{"compound": "BaPd2Sb", "space_group": "R-3m", "method": "HSE06", "conventional cell volume (hexagonal axes, Z = 3) [Å³]": 310.9}
{"compound": "Ga2Al2NP3", "space_group": "C2", "method": "vdW-DF3-opt2", "conventional cell volume [Å³]": 283.0, "number of atoms in the cell": 16, "volume per atom [Å³]": 17.69}
{"compound": "CBr3F3Ge", "space_group": "C2/m", "method": "SevenNet-l3i5+D3(BJ) (machine-learned potential)", "conventional cell volume (32 atoms) [Å³]": 795.0, "volume per atom [Å³]": 24.84}
{"compound": "CoTaNbSe6", "space_group": "Cm, no. 8", "method": "rev-vdW-DF2", "conventional cell volume [Å³]": 385.3, "number of atoms in the cell": 18}